First-principles data

| crystal | symmetry | functional | result |
|---|---|---|---|
| NaPb₂LaTi₄O₁₂ | P4̄2m | DFT (PBE) | unit cell volume 243.0 Å³; number of atoms in the cell 20; volume per atom 12.15 Å³ |
| W₂Mo₅CrN₈ | Pm | SevenNet-0 (machine-learned potential) | unit cell volume 162.2 Å³; number of formula units Z 1; volume per atom 10.14 Å³ |
| CaPbInCl₅ | C2/c | r2SCAN+rVV10 | unit cell volume (32 atoms) 1026 Å³ |
| SnSi₃CGe₃ | Cm | PET-MAD-S 1.6 (machine-learned potential) | unit cell volume (16 atoms) 311.8 Å³ |
| CaAu₂Ge₂ | I4/mmm | HISS | unit cell volume 203.1 Å³; number of atoms in the cell 10 |
| Ge2W | I4/mmm | DFT (LDA) | unit cell volume 87.75 Å³; number of formula units Z 2 |
| ZrTa₂NbN₄ | P4mm | DFT (PBEsol) | unit cell volume (Z = 1) 86.28 Å³ |
| Ta₃Mo | P4/mmm | PET-OMAD-S (machine-learned potential) | unit cell volume (4 atoms) 67.84 Å³ |
| CaHfLi2Sn4 | P4/mmm | DFT (PBEsol) | unit cell volume (Z = 1) 175.5 Å³; volume per atom 21.94 Å³ |
| Hf₃TiSe₈ | P3̄m1 | optPBE-vdW | unit cell volume 305.9 Å³; number of formula units Z 1 |
| MgZnO2 | P3m1 | PET-OMAD-S (machine-learned potential) | unit cell volume 47.45 Å³; number of formula units Z 1 |
| MgZr₄N₆ | C2/m | DFT (r2SCAN) | unit cell volume 281.6 Å³; number of formula units Z 2 |
| PdSn3 | Cmce | DFT (PBEsol) | unit cell volume 714.3 Å³; number of formula units Z 8; volume per atom 22.32 Å³ |
| GeSiC₂ | P6̄m2 | DFT (LDA) | unit cell volume 57.62 Å³; number of formula units Z 1; volume per atom 14.41 Å³ |
| Hg₄GeSTe₄ | I4mm | DFT (PBEsol) | unit cell volume 535.5 Å³; number of formula units Z 2 |
| Ba₂AuSe | Cmcm | PET-OMAD-S (machine-learned potential) | unit cell volume 548.6 Å³; number of atoms in the cell 16 |
| Ag₂HgGeSe₄ | I4̄2m | HSE06+D3 | unit cell volume (Z = 2) 407.2 Å³ |
| CsRbAg2(NO3)2F2 | P-6m2 | DFT (r2SCAN) | unit cell volume 238.6 Å³; number of formula units Z 1; volume per atom 17.04 Å³ |
| Pt3SSe5 | Cm | PBE+D3(BJ) | unit cell volume (Z = 2) 348.9 Å³ |
| LiSbSe2 | Cm | PET-MAD-S 1.6 (machine-learned potential) | unit cell volume 195.2 Å³; number of formula units Z 2 |
| Hf₅ZrN₆ | P2/m | PET-MAD-S 1.6 (machine-learned potential) | unit cell volume 140.6 Å³; number of atoms in the cell 12 |
| K₂CuAuCl₆ | P2₁/c | r2SCAN+rVV10 | unit cell volume 493.8 Å³; number of formula units Z 2 |
| Ca₃Zr₄As₃ | Im3̄m | DFT (r2SCAN) | unit cell volume 990.4 Å³; number of formula units Z 4 |
| TiSi4C5 | R3m | GFN1-xTB (tight binding) | unit cell volume (hexagonal axes, Z = 3) 338.1 Å³ |